First-principles data

Formula; Symmetry; Functional; Mean bond length between the Pb site and its 4 nearest neighbours [Å]
SnGe2Pb2; Cm, monoclinic; r²SCAN; 2.914